Simulation summary

compound & space group & case & theory & remark & result \\
\hline
Dy$_{2}$Fe$_{12}$P$_{7}$ & Pm, monoclinic & - & r2SCAN meta-GGA & metallic, and in good metals electrons carry most of the heat & B/G 1.65; longitudinal sound velocity v$_{L}$ 5.51 km s⁻¹; sound velocity v$_{T}$ (shear mode) 3.19 km s⁻¹; mean acoustic wave velocity 3.54 km s⁻¹; Debye temp. 450 K; lower limit of lattice thermal conductivity 1.2 W/m·K \\
BaAl$_{2}$Ge$_{2}$ & I4/mmm, tetragonal & - & r2SCAN meta-GGA & - & 400–700 nm absorption cross section per volume of a sphere in water in the small-particle limit 4.9 μm²/μm³; 700–1350 nm absorption cross section per volume of a sphere in water in the small-particle limit 2.4 μm²/μm³ \\
SrCa2CrF8 & Pmmm & - & r2SCAN+U & - & Néel temperature 1.9 K; MFA critical temperature T$_{c}$ 6.0 K; paramagnetic Curie–Weiss temperature -5.8 K; energy width of the spin-wave spectrum 0.77 meV; spin-wave velocity v$_{sw}$ (maximum) 0.44 km s⁻¹ \\
MoN2 & P-6m2 & electrons & HSE06+SOC & - & max. power factor/τ (Seebeck magnitude ≥ 100 μV/K, T = 300 K) 7.8 ×10¹⁰ W/(m K² s); max. power factor/τ (Seebeck magnitude ≥ 100 μV/K, T = 600 K) 33 ×10¹⁰ W/(m K² s) \\
RbKAgBi & Amm2, orthorhombic & - & r2SCAN+SOC & - & valence-band spin splitting 28 meV; spin-splitting energy ΔE (CB) 0.00 meV; spin-splitting coefficient α for conduction electrons 0.11 eV Å \\
LaZn$_{3}$As$_{3}$ & Pnma, orthorhombic & - & r2SCAN meta-GGA & - & bulk elastic modulus 70 GPa \\
Ta$_{0.25}$Ti$_{0.75}$Fe$_{2}$ & P6$_{3}$/mmc, hexagonal & disordered solid solution & r2SCAN meta-GGA & - & mixing enthalpy 5.8 meV/atom; Ω (regular solution model) 0.093 eV per shared site; net spin moment m$_{s}$ 1.20 μB per atom; theoretical density 8.01 g/cm³; (V − V$_{Vegard}$)/V$_{Vegard}$ -0.1 % \\
LiBaAs & P-6m2, hexagonal & - & WC & - & theoretical lowest direct band-gap energy E$_{dir}$ 0.490 eV \\
Li5La5Si4N12 & P-4b2 & Al on Si's site & r2SCAN with HSE06 band edges & further charges may be stable & 0–0 transition energy for electron capture starting from charge state 0 2.80 eV; relaxation energy E$_{rel}$ (electron capture, initial charge 0) 0.58 eV; mean phonon energy of the q → q − 1 electron-capture transition with q = 0 60 meV; S (Huang–Rhys, lower bound) for e⁻ capture at q = 0 9.6; classical barrier for nonradiative electron capture in the 0 charge state 2.14 eV; PL peak position for radiative electron capture by the 0 charge state 2.22 eV \\
Pb4ZrSb3O13 & R3m & 121Sb Mössbauer spectrum & r2SCAN meta-GGA & - & Sb isomer shift relative to InSb 6.88 mm/s; Sb quadrupole coupling constant 3.35 mm/s; principal EFG component V$_{zz}$ at the Sb site -7.65 ×10²¹ V/m²; EFG asymmetry parameter η at the Sb site 0.25 \\
Hg$_{2}$ZnS$_{3}$ & Cmc2$_{1}$, orthorhombic & (100) facet & r2SCAN meta-GGA & - & VBM depth below vacuum 5.96 eV \\
Sc$_{2}$C & P-3m1, trigonal & Ir on the Sc site (IrSc), 1 out of 18 & GGA-PBEsol & - & average DOS within approximately ±0.4 eV of the Fermi level 0.743 states/eV per atom \\
Rb2CdNp3S8 & Cm & - & r2SCAN+rVV10 & - & Rb 4p electron count per atom (filled states) 6.0; occupied Rb 4p band center relative to the valence band maximum -10.55 eV; Cd 4d electron count per atom (filled states) 10; occupied Cd 4d band center relative to the valence band maximum -7.93 eV; Np 6d electron count per atom (filled states) 2.3; Np 5f electron count per atom (filled states) 3.9 \\
TiCo$_{4}$Al$_{3}$ & I4/mmm, tetragonal & - & r2SCAN meta-GGA & - & bulk elastic modulus 176 GPa \\
YPd$_{6}$Ga & P4/mmm, tetragonal & - & r2SCAN meta-GGA & - & ΔE$_{f}$ -0.67 eV/atom \\
Rb$_{2}$KAlAs$_{2}$ & Ibam, orthorhombic & - & r2SCAN+rVV10 shifted to the HSE06 gap & - & index of refraction along a at a wavelength of 589 nm 2.98; index of refraction for b-polarized light (589 nm) 2.94; refractive index along the c axis at 589 nm 2.89 \\